crystal	space group	method	electronic heat capacity coefficient γ [mJ/(mol K²)]
dinickel boride (Ni2B)	P6_3/mmc	PBEsol+DMFT	5.127